crystal; space group; theory; conventional cell volume [Å³]; number of atoms in the cell
Al2S2Se2Sr; Cccm, no. 66; PET-MAD-S 1.6+D3(BJ) (machine-learned potential); 694.6; 28